When trigonal Ti<sub>2</sub>Ag<sub>5</sub>B<sub>2</sub> (space group P-3m1, No. 164) (spin-orbit: if heavy) is calculated with r2SCAN, the ρ<sub>el</sub>-ph (T = 300 K, lowest-resistivity direction) is 8.02 micro-ohm cm, the ratio of the largest to the smallest principal resistivity is 6.08, the phonon-limited resistivity at 77 K from the Ziman formula (r2SCAN, including any spin-orbit correction) is 1.57 micro-ohm cm, the phonon-limited TCR at 300 K (r2SCAN, including any SOC correction) is 0.388 % per K, the τ<sub>Drude</sub> (300 K, r2SCAN, SOC-corrected where applicable) is 23.1 fs and the bare plasma frequency from the r2SCAN functional, after any correction for spin-orbit effects is 4.36 eV.